DFT results

Calculations on ReMgCN (P6₃mc, hexagonal) with r2SCAN+rVV10 yield a volume of the unit cell (8 atoms) of 78.56 Å³ and a volume per atom of 9.820 Å³.
Calculations on Ta₇IrSmK₇O₂₄ (P1, triclinic) with r2SCANh yield a cell volume V of 542.4 Å³ and a number of atoms in the cell of 40.
With r2SCAN, we obtain for CrNa₂KH₆ (P2₁/c, monoclinic) a unit-cell volume (20 atoms) of 256.6 Å³.
Calculations on PdScLu (I4₁/amd, tetragonal) with BEEF-vdW yield a unit cell volume (48 atoms) of 1051 Å³.
Calculations on SnGeO4 (I41md) with PBE yield a cell volume V of 268.8 Å³, a number of formula units Z of 4 and a volume per atom of 11.20 Å³.
Calculations on In₄SbPBi₂ (I4̄, tetragonal) with r2SCAN+rVV10 yield a conventional cell volume of 536.2 Å³ and a number of formula units Z of 2.
With PBEsol, we obtain for VZr₂N (Immm, orthorhombic) a unit cell volume (8 atoms) of 125.6 Å³ and a volume per atom of 15.70 Å³.
With r2SCAN+rVV10, we obtain for half-Heusler NiMgSb a unit cell volume (12 atoms) of 217.4 Å³.
With GFN1-xTB (tight binding), we obtain for Ga₆P₅As (P3m1, trigonal) a volume of the unit cell of 272.8 Å³ and a number of formula units Z of 1.
Calculations on Hg₂H₃F₃O₂ (P2₁, monoclinic) with r2SCAN+rVV10 yield a cell volume V of 237.2 Å³ and a number of formula units Z of 2.
With r2SCAN, we obtain for ordered K₁.₅Rb₀.₅PdO₂ (Cm, monoclinic) a cell volume V (20 atoms) of 331.7 Å³.
With r2SCAN, we obtain for full-Heusler AlFeCo₂ a cell volume V of 181.2 Å³ and a number of atoms in the cell of 16.